* InAl3Ga3P4Sb3 (Cm): r2SCAN+rVV10 volume of the conventional unit cell 678.9 Å³, number of atoms in the cell 28, volume per atom 24.25 Å³
* Ba(N3)F (P4/nmm): DFT-HSE06 volume of the unit cell (10 atoms) 169.0 Å³
* Y2Au2Sn (P4/mbm): DFT-r2SCAN unit cell volume 234.3 Å³, number of formula units Z 2
* HfNbSi (I4/mmm): DFT-r2SCAN unit-cell volume (12 atoms) 212.5 Å³
* LaAl(BO3)2 (R32): DFT-HSE06 cell volume V (hexagonal axes, Z = 3) 318.3 Å³
* Ag2In3 (P-3m1): MACE-MPA-0 (machine-learned potential) unit cell volume (5 atoms) 118.8 Å³, volume per atom 23.75 Å³
* ordered Sn0.125Ge0.875 (I-42m): BEEF-vdW conventional cell volume 413.6 Å³, number of atoms in the cell 16
* W2MoS5Se (Cm): PBE+D3(BJ) cell volume 318.6 Å³, number of atoms in the cell 18
* SnGe3S6Se2 (R-3m): DFT-PBE conventional cell volume (hexagonal axes) 805.2 Å³, number of atoms in the cell 36
* C10H6B2N4F4 (C2/m): r2SCAN+rVV10 volume of the conventional unit cell (Z = 2) 526.8 Å³, volume per atom 10.13 Å³
* Bi2SnSe4 (R-3m): rev-vdW-DF2 cell volume (hexagonal axes) 599.1 Å³, number of formula units Z 3, volume per atom 28.53 Å³
* C40 chromium disilicide (P6_222): DFT-PBE unit cell volume (9 atoms) 106.9 Å³
* PtCu6 (R-3m): DFT-r2SCAN volume of the conventional unit cell (hexagonal axes, Z = 3) 257.8 Å³
* palladosilicide (palladium silicide): MACE-MPA-0 (machine-learned potential) unit cell volume (Z = 3) 130.1 Å³, volume per atom 14.46 Å³
* LaScV2O8 (I-4m2): PET-MAD-S 1.6 (machine-learned potential) conventional cell volume 323.3 Å³, number of formula units Z 2
* Ca2Zn4AlSi3 (C222): HSEsol cell volume 357.6 Å³, number of formula units Z 2
* Hf2S3Se (P3m1): PBE+D3(BJ) (remark: doubtful) unit cell volume 135.8 Å³, number of formula units Z 1
* Gd2Rh3Al (R-3m): DFT-PBEsol unit cell volume (hexagonal axes) 314.7 Å³, number of atoms in the cell 18
* boron phosphide (P6_3/mmc): rVV10 unit-cell volume (4 atoms) 66.20 Å³
* BaAu2F12 (P-4m2): HSE06+D3 cell volume V (Z = 1) 266.8 Å³
* Ru2B3 (P6_3/mmc): DFT-r2SCAN conventional cell volume (Z = 2) 93.50 Å³
* HgBe3S2Te2 (R3m): DFT-r2SCAN unit cell volume (hexagonal axes, 24 atoms) 526.7 Å³, volume per atom 21.95 Å³
* Y3PdAu2In3 (P-62m): DFT-r2SCAN volume of the conventional unit cell (9 atoms) 201.3 Å³, volume per atom 22.37 Å³
* RuCoCu2 (Fm-3m): SevenNet-l3i5 (machine-learned potential) unit cell volume 200.9 Å³, number of formula units Z 4